| crystal | symmetry | functional | remark | result |
|---|---|---|---|---|
| Na4Li2Mn3O6 | C2/c | PBE+U | - | magnetic moment 0.00 μB/formula unit |
| MnFeNi2 | P4/mmm | r2SCAN | - | net moment m per formula unit 8.31 Bohr magnetons |
| delafossite FeCuO2 | R-3m | PBE+U | in its own antiferromagnetic order | magnetic moment 0.00 μB/formula unit |
| In2Rh | P4/mmm | r2SCAN | - | magnetic moment 0.00 μB/formula unit |
| LaSmSb2Te2 | P4mm | PBE | another spin order may be lower | total magnetic moment per formula unit 5.24 μB |
| AlCu3Te4 | I-42m | BEEF-vdW | - | total spin moment per formula unit 0.00 μB |
| RbTl3Cr2Cl9 | P-3m1 | r²SCAN+U+rVV10 | - | net moment m per formula unit 7.00 Bohr magnetons |
| Rh10VMn | Imm2 | PBEsol | not the ground state | magnetic moment per formula unit 1.32 μB |